{"compound": "Cu₆Rh₃Ag", "space_group": "Pm, No. 6", "method": "DFT-LDA", "remark": "doubtful: it includes the strain energy of another functional's geometry", "mixing energy relative to Rh₂Cu₃ and Ag₂Cu₃ in the R3̄m structure [meV/atom]": 56.72}